HISS run on Zr4AlGa (space group I422) finished: calculated bandgap energy = 0.00 eV
HSE06 run on Mg3Nb6O11 (space group P-3m1) finished: calculated bandgap energy = 1.22 eV
HSE06 run on C13H20N2O (space group P-1) finished: calculated bandgap energy = 5.29 eV
HSE06+D3(BJ) run on monoclinic ferrocene (C10H10Fe), at p = 2 GPa finished: calculated bandgap energy = 4.94 eV